Computed values

Crystal & Space group & Theory & Total spin moment per formula unit [μB] \\
\hline
Sc2OsZn & Fm-3m & r²SCAN+rVV10 & 0.00 \\